Simulation summary

| Formula | Space group | Functional | Cell volume per atom [Å3/atom] |
|---|---|---|---|
| RhHg4 | No. 229 | r2SCAN+rVV10 | 24.0 |
| SrCaSSe | No. 160 | DFT (r2SCAN) | 26.9 |